First-principles data

According to GGA-PBEsol, fluorite-type cobalt disilicide [Fm3̄m] (pressurized to 20 GPa) has a computed bandgap energy of 0.00 eV.
At the r²SCAN level, KSbO₂ [C2/c] shows a computed bandgap energy of 2.30 eV.
According to revPBE+D3(BJ), cubic dirubidium sulfide (pressurized to 6 GPa) has a computed bandgap energy of 2.77 eV.
At the mBJ level, ordered NaI₀.₂₅Cl₀.₇₅ [Pm3̄m] shows a computed bandgap energy of 7.31 eV.